Calculated properties

* SrIn12Bi6 (space group R-3): r2SCAN+rVV10 bulk resistivity times mean free path along the axis where the product is largest 22.2 ×10⁻¹⁶ Ω m²
* Lu3As2Se (space group P-3m1): r2SCAN bulk resistivity times mean free path along the axis where the product is largest 33.0 ×10⁻¹⁶ Ω m²
* Y3PdPtAgIn3 (space group No. 174): r2SCAN bulk resistivity times mean free path along the axis where the product is largest 32.3 ×10⁻¹⁶ Ω m²
* La3Cu4Si4 (space group No. 71): r2SCAN bulk resistivity times mean free path along the axis where the product is largest 47.8 ×10⁻¹⁶ Ω m²
* ScZr14Ti (space group No. 38): r2SCAN bulk resistivity times mean free path along the axis where the product is largest 32.9 ×10⁻¹⁶ Ω m², current spin polarisation P -5 %
* LaY2Ag2Al7 (space group No. 166): r2SCAN bulk resistivity times mean free path along the axis where the product is largest 26.4 ×10⁻¹⁶ Ω m²
* Sr6AgGa (space group No. 139): r2SCAN bulk resistivity times mean free path along the axis where the product is largest 181 ×10⁻¹⁶ Ω m²
* Hf4Fe2Sn5 (space group No. 10): r2SCAN bulk resistivity times mean free path along the axis where the product is largest 34.5 ×10⁻¹⁶ Ω m²